Simulation summary

Q: What does r2SCAN+rVV10 give for C12H13CuNO3 in P-1?
A: The 2p-projected electron count per C site in the occupied bands is 2.8, the occupied C 2p band centre relative to the VBM is -5.41 eV, the 2p-projected electron count per O site in the occupied bands is 4.7 and the occupied O 2p band centre relative to the VBM is -4.59 eV.

Task: estimate the r2SCAN+U result for AgNiO(AsO4) in P-1.
Answer: 4p-projected electron count per As site in the occupied bands 1.2, occupied As 4p band centre relative to the VBM -5.46 eV, 2p-projected electron count per O site in the occupied bands 5.0 and occupied O 2p band centre relative to the VBM -3.31 eV